First-principles data

[HSE06 with spin–orbit coupling] rhombohedral Ag8SF6 in R-3, no. 148: undoped conductivity over relaxation time (a, 600 K) = 0.00023 ×10¹⁸ per Ω m s, undoped conductivity over relaxation time (a, 900 K) = 0.014 ×10¹⁸ per Ω m s, undoped conductivity over relaxation time (c, 600 K) = 0.00025 ×10¹⁸ per Ω m s, undoped conductivity over relaxation time (c, 900 K) = 0.015 ×10¹⁸ per Ω m s
[r2SCAN with spin–orbit coupling] BeCdGe2As4 in I-4 (remark: The undoped crystal's own electrons and holes change the coefficient by 10 μV/K or more up to 10¹⁸ per cm³ at 600 K and up to 10¹⁹ at 900 K, and the second set's often at heavier doping and lower temperature too. Those values hang on the gap, and on giving electrons and holes the same relaxation time. r2SCAN usually makes a gap too narrow. HSE06 gives these bands a gap of 0.91 eV): undoped conductivity over relaxation time (300 K) = 2.7e-05 ×10¹⁸ per Ω m s, undoped conductivity over relaxation time (600 K) = 0.018 ×10¹⁸ per Ω m s, undoped conductivity over relaxation time (900 K) = 0.22 ×10¹⁸ per Ω m s
[r2SCAN with spin–orbit coupling] orthorhombic Ba2VN3 in Cmce, no. 64: undoped conductivity over relaxation time (a, 900 K) = 0.00026 ×10¹⁸ per Ω m s, undoped conductivity over relaxation time (b, 900 K) = 5.2e-05 ×10¹⁸ per Ω m s, undoped conductivity over relaxation time (c, 900 K) = 4.7e-05 ×10¹⁸ per Ω m s
[HSE06 with spin–orbit coupling] monoclinic CdSnSbP in Cc, no. 9: undoped conductivity over relaxation time (300 K) = 1.3e-05 ×10¹⁸ per Ω m s, undoped conductivity over relaxation time (600 K) = 0.0093 ×10¹⁸ per Ω m s, undoped conductivity over relaxation time (900 K) = 0.11 ×10¹⁸ per Ω m s
[r2SCAN with spin–orbit coupling] TlGaSe2 in I4/mcm (remark: The undoped crystal's own electrons and holes change the coefficient by 10 μV/K or more up to 10¹⁸ per cm³ at 600 K and up to 10¹⁹ at 900 K, and the second set's often at heavier doping and lower temperature too. Those values hang on the gap, and on giving electrons and holes the same relaxation time. r2SCAN usually makes a gap too narrow. HSE06 gives these bands a gap of 0.73 eV): undoped conductivity over relaxation time (300 K) = 3.4e-05 ×10¹⁸ per Ω m s, undoped conductivity over relaxation time (600 K) = 0.020 ×10¹⁸ per Ω m s, undoped conductivity over relaxation time (900 K) = 0.22 ×10¹⁸ per Ω m s
[r2SCAN with spin–orbit coupling] Ag2S in P212121 (remark: The undoped crystal's own electrons and holes change the coefficient by 10 μV/K or more up to 10²⁰ per cm³ at 300 K, up to 10²⁰ at 600 K and up to 10²⁰ at 900 K, and the second set's often at heavier doping and lower temperature too. Those values, of which some even have their sign reversed, hang on the overlap, and on giving electrons and holes the same relaxation time. r2SCAN can close a real gap. HSE06 gives these bands a gap of 0.11 eV): undoped conductivity over relaxation time (a, 300 K) = 1.5 ×10¹⁸ per Ω m s, undoped conductivity over relaxation time (a, 600 K) = 3.7 ×10¹⁸ per Ω m s, undoped conductivity over relaxation time (a, 900 K) = 6.5 ×10¹⁸ per Ω m s, undoped conductivity over relaxation time (b, 300 K) = 1.4 ×10¹⁸ per Ω m s, undoped conductivity over relaxation time (b, 600 K) = 3.8 ×10¹⁸ per Ω m s, undoped conductivity over relaxation time (b, 900 K) = 6.9 ×10¹⁸ per Ω m s
[HSE06 with spin–orbit coupling] monoclinic Ba4Bi2O in P21/m, no. 11: undoped conductivity over relaxation time (best conducting, 300 K) = 7.9e-06 ×10¹⁸ per Ω m s, undoped conductivity over relaxation time (best conducting, 600 K) = 0.0083 ×10¹⁸ per Ω m s, undoped conductivity over relaxation time (best conducting, 900 K) = 0.11 ×10¹⁸ per Ω m s, undoped conductivity over relaxation time (second, 300 K) = 6.1e-06 ×10¹⁸ per Ω m s, undoped conductivity over relaxation time (second, 600 K) = 0.0065 ×10¹⁸ per Ω m s, undoped conductivity over relaxation time (second, 900 K) = 0.082 ×10¹⁸ per Ω m s
[HSE06 with spin–orbit coupling] orthorhombic Li7Sn2 in Cmmm, no. 65: undoped conductivity over relaxation time (300 K) = 130 ×10¹⁸ per Ω m s, undoped conductivity over relaxation time (600 K) = 130 ×10¹⁸ per Ω m s, undoped conductivity over relaxation time (900 K) = 140 ×10¹⁸ per Ω m s
[HSE06 with spin–orbit coupling] rhombohedral Bi2Te3 in R-3m: undoped conductivity over relaxation time (a, 300 K) = 0.57 ×10¹⁸ per Ω m s, undoped conductivity over relaxation time (a, 600 K) = 3.8 ×10¹⁸ per Ω m s, undoped conductivity over relaxation time (a, 900 K) = 8.6 ×10¹⁸ per Ω m s, undoped conductivity over relaxation time (c, 300 K) = 0.14 ×10¹⁸ per Ω m s, undoped conductivity over relaxation time (c, 600 K) = 0.83 ×10¹⁸ per Ω m s, undoped conductivity over relaxation time (c, 900 K) = 2.0 ×10¹⁸ per Ω m s
[r2SCAN with spin–orbit coupling] Sc2HfS5 in Cmcm: undoped conductivity over relaxation time (900 K) = 0.00017 ×10¹⁸ per Ω m s
[r2SCAN with spin–orbit coupling] rhombohedral Sb4Te3 in R-3m, no. 166 (remark: The undoped crystal's own electrons and holes change the coefficient by 10 μV/K or more up to 10²⁰ per cm³ at 300 K, up to 10²⁰ at 600 K and up to 10²⁰ at 900 K, and the second set's often at heavier doping and lower temperature too. Those values, of which some even have their sign reversed, hang on the overlap, and on giving electrons and holes the same relaxation time. r2SCAN can close a real gap. HSE06 gives these bands no gap): undoped conductivity over relaxation time (a, 300 K) = 11 ×10¹⁸ per Ω m s, undoped conductivity over relaxation time (a, 600 K) = 11 ×10¹⁸ per Ω m s, undoped conductivity over relaxation time (a, 900 K) = 14 ×10¹⁸ per Ω m s
[HSE06 with spin–orbit coupling] tetragonal Ag2CdGeO4 in I-4, no. 82: undoped conductivity over relaxation time (a, 600 K) = 0.0015 ×10¹⁸ per Ω m s, undoped conductivity over relaxation time (a, 900 K) = 0.041 ×10¹⁸ per Ω m s, undoped conductivity over relaxation time (c, 600 K) = 0.0011 ×10¹⁸ per Ω m s, undoped conductivity over relaxation time (c, 900 K) = 0.031 ×10¹⁸ per Ω m s
[r2SCAN with spin–orbit coupling] cubic antiperovskite Ca3GeO (remark: The undoped crystal's own electrons and holes change the coefficient by 10 μV/K or more up to 10¹⁹ per cm³ at 600 K and up to 10¹⁹ at 900 K, and the second set's often at heavier doping and lower temperature too. Those values hang on the gap, and on giving electrons and holes the same relaxation time. r2SCAN usually makes a gap too narrow. HSE06 gives these bands a gap of 0.44 eV): undoped conductivity over relaxation time (300 K) = 0.035 ×10¹⁸ per Ω m s, undoped conductivity over relaxation time (600 K) = 0.58 ×10¹⁸ per Ω m s, undoped conductivity over relaxation time (900 K) = 2.0 ×10¹⁸ per Ω m s
[r2SCAN with spin–orbit coupling] tetragonal BaMg2Pb2 in P4/nmm, no. 129 (remark: The undoped crystal's own electrons and holes change the coefficient by 10 μV/K or more up to 10²¹ per cm³ at 300 K, up to 10²¹ at 600 K and up to 10²¹ at 900 K, and the second set's often at heavier doping and lower temperature too. Those values, of which some even have their sign reversed, hang on the overlap, and on giving electrons and holes the same relaxation time. r2SCAN can close a real gap. HSE06 gives these bands no gap): undoped conductivity over relaxation time (300 K) = 240 ×10¹⁸ per Ω m s, undoped conductivity over relaxation time (600 K) = 230 ×10¹⁸ per Ω m s, undoped conductivity over relaxation time (900 K) = 220 ×10¹⁸ per Ω m s
[HSE06 with spin–orbit coupling] tetragonal Ba2Ca2As2O in I4/mmm, no. 139: undoped conductivity over relaxation time (a, 600 K) = 0.00036 ×10¹⁸ per Ω m s, undoped conductivity over relaxation time (a, 900 K) = 0.015 ×10¹⁸ per Ω m s, undoped conductivity over relaxation time (c, 600 K) = 5.3e-05 ×10¹⁸ per Ω m s, undoped conductivity over relaxation time (c, 900 K) = 0.0020 ×10¹⁸ per Ω m s
[r2SCAN with spin–orbit coupling] hexagonal diplatinum silicide (remark: The undoped crystal's own electrons and holes change the coefficient by 10 μV/K or more up to 10²¹ per cm³ at 300 K, up to 10²¹ at 600 K and up to 10²¹ at 900 K, and the second set's often at heavier doping and lower temperature too. Those values hang on the overlap, and on giving electrons and holes the same relaxation time. HSE06 gives these bands no gap): undoped conductivity over relaxation time (300 K) = 280 ×10¹⁸ per Ω m s, undoped conductivity over relaxation time (600 K) = 270 ×10¹⁸ per Ω m s, undoped conductivity over relaxation time (900 K) = 270 ×10¹⁸ per Ω m s